compound; method; remark; P [GPa]
amorphous SiN (density 3.029 g/cm³); r²SCAN+rVV10; a learned potential made the glass; -0.3
amorphous C46Si24H19N11 at 2.777 g/cm³; r²SCAN+rVV10; a learned potential made the glass; 9.6